Calculated properties

At the GGA-PBE level, rhombohedral GaYO3 (R-3c) shows a unit-cell volume (hexagonal axes) of 340.9 Å³ and a number of formula units Z of 6.

At the r2SCAN meta-GGA level, orthorhombic Ga3AsSb2 (Imm2) shows a unit-cell volume (12 atoms) of 320.6 Å³ and a volume per atom of 26.72 Å³.

At the r2SCAN meta-GGA level, Ti3AuN (P63/mmc) shows a unit-cell volume of 140.0 Å³ and a number of formula units Z of 2.

According to SevenNet-l3i5 (machine-learned potential), rhombohedral Ni3Cu3Sn2 (R-3m) has a unit-cell volume (hexagonal axes) of 328.7 Å³ and a number of atoms in the cell of 24.

At the GGA-PBEsol level, trigonal Nb2TiC3 (P-3m1) shows a unit-cell volume of 63.95 Å³ and a number of atoms in the cell of 6.

At the PET-OMat-S (machine-learned potential) level, Li4Fe4P2SbAs (I4mm) shows a unit-cell volume (24 atoms) of 353.6 Å³.

According to Stillinger-Weber (force field), CdZnSSe (P3m1) has a unit-cell volume of 94.39 Å³ and a number of formula units Z of 1.

According to r2SCAN meta-GGA, Hf2O3(OH)2 (P21/c) has a unit-cell volume (Z = 4) of 350.6 Å³.

At the r2SCAN meta-GGA level, monoclinic Zn4Ga5Al2 (C2/m) shows a unit-cell volume of 375.1 Å³ and a number of formula units Z of 2.

At the HISS level, tetragonal Ta5Mo3 (P4/mmm) shows a unit-cell volume (8 atoms) of 135.2 Å³.

At the SOGGA level, tetragonal BaAu3Si (P4/nmm) shows a unit-cell volume of 216.3 Å³ and a number of formula units Z of 2.

At the r2SCAN meta-GGA level, cubic BaCaZrTiO6 (F-43m) shows a unit-cell volume of 529.2 Å³ and a number of atoms in the cell of 40.

According to PET-MAD-S 1.6 (machine-learned potential), orthorhombic SrHfBi2Sb2 (Aem2) has a unit-cell volume (Z = 4) of 722.2 Å³.

According to r2SCAN meta-GGA, EuYbPd2Pb4 (Amm2) has a unit-cell volume (Z = 2) of 405.3 Å³.

At the rigid-ion Morse (force field) level, monoclinic Sn3SiO8 (P2/m) shows a unit-cell volume of 132.3 Å³ and a number of formula units Z of 1.

At the SevenNet-l3i5 (machine-learned potential) level, orthorhombic Ba2PtAu (Amm2) shows a unit-cell volume (Z = 2) of 261.5 Å³.

According to WC, tetragonal Sr2ZrSnO6 (P4/mmm) has a unit-cell volume (10 atoms) of 138.7 Å³.

According to DFT-LDA, tetragonal gallium niobate (P-4m2) has a unit-cell volume (Z = 1) of 59.36 Å³.

According to r2SCAN meta-GGA, ScTiNi2Sn (P4/mbm) has a unit-cell volume (20 atoms) of 317.4 Å³.

At the GGA-PBEsol level, tetragonal CaY2InS (P4/mmm) shows a unit-cell volume of 135.9 Å³ and a number of formula units Z of 1.

According to PET-OMAD-S+D3(BJ) (machine-learned potential), WSeTe (P-6m2) has a unit-cell volume of 125.1 Å³ and a number of formula units Z of 2.

At the GGA-PBEsol level, trigonal MgHg2Te3 (P3m1) shows a unit-cell volume (Z = 1) of 205.4 Å³.

At the r2SCAN meta-GGA level, tetragonal NaLiMoO4 (I-4) shows a unit-cell volume (Z = 2) of 222.4 Å³ and a volume per atom of 15.88 Å³.

At the GGA-PBE level, rhombohedral Zr4Ti2NbN7 (R-3m) shows a unit-cell volume (hexagonal axes) of 471.4 Å³ and a number of atoms in the cell of 42.